- monoclinic BaZrSi2O7 in C2: DFT-r2SCAN calculated least direct gap slope with log volume -6.78 eV, hydrostatic bulk modulus 127 GPa
- rhombohedral AlRuF6 in R-3: DFT-r2SCAN calculated least direct gap slope with log volume 0.11 eV, log moment slope with log volume 0.11, hydrostatic bulk modulus 43.9 GPa